| Formula | Space group | System | Functional | Cell volume per atom [Å3/atom] |
|---|---|---|---|---|
| V5Ru2Fe | I4/mmm | -2% uniaxial strain along [001] | DFT (PBEsol) | 12.4 |
| Ba14CaN6Na7 | No. 167 | - | r2SCAN+rVV10 | 41.6 |
| CaCoH6Na | No. 216 | - | DFT (PBEsol) | 9.2 |
| Ag3BiCd2O6 | C2/m | - | DFT (r2SCAN) | 15.7 |
| ordered CsMg0.5Cd0.5Br3 | No. 225 | - | mBEEF | 33.6 |
| Ca2MnTiO6 | I4/m | - | r2SCAN+U | 10.7 |
| BiCl6Tb | No. 5 | - | r2SCAN+rVV10 | 30.5 |
| CoMn5S4 | No. 25 | - | DFT (r2SCAN) | 19.1 |
| RbKReBr6 | P-31c | - | r2SCAN+rVV10 | 35.2 |
| Mn3O8Sr2 | No. 12 | - | r2SCAN+U | 12.5 |
| HfTi2InB | P4/mmm | - | DFT (r2SCAN) | 17.2 |
| Ag3Cl8Tc | No. 21 | - | r2SCAN+rVV10 | 24.3 |